Computed values

Within r2SCAN+rVV10 with HSE06 band edges, the CuGaS2(110) (I-42d)/Si(110) (Fd-3m) heterojunction is found to have a VBO (CuGaS2 relative to Si) of -0.696 eV and a CBO (CuGaS2 relative to Si) of 0.372 eV.